{"formula": "ordered Hg0.25Zn0.75Se", "sg": "Pmn2_1, no. 31", "xc": "r2SCAN+rVV10", "isochoric specific heat at 298 K [J/(g K)]": 0.267}
{"formula": "Rb4PbBr6", "sg": "R-3c, no. 167", "xc": "r2SCAN+rVV10", "isochoric specific heat at 298 K [J/(g K)]": 0.264}
{"formula": "NaTlNiF6", "sg": "P-31c, no. 163", "xc": "r2SCAN+U", "isochoric specific heat at 298 K [J/(g K)]": 0.489}
{"formula": "Sr3EuCl8", "sg": "I4/mmm, no. 139", "xc": "r2SCAN+rVV10", "isochoric specific heat at 298 K [J/(g K)]": 0.411}